Q: What does r2SCAN meta-GGA give for VCrAlC [P-3m1]?
A: The maximum local spin magnetic moment μ_spin within a sphere is 1.33 μ_B.

Q: What does r²SCAN+U give for Mg6NiCoO8 [P4/mmm]?
A: The maximum local spin magnetic moment μ_spin within a sphere is 2.56 μ_B.

Task: estimate the r²SCAN+U result for CrZrF6 [I4/mmm].
Answer: maximum local spin magnetic moment μ_spin within a sphere 3.16 μ_B

Q: What does r2SCAN meta-GGA give for tetragonal InHfRuO6 [P4_2nm]?
A: The maximum local spin magnetic moment μ_spin within a sphere is 1.59 μ_B and the energy of the lowest competing magnetic order relative to the lowest altermagnetic order is -20 meV per magnetic atom.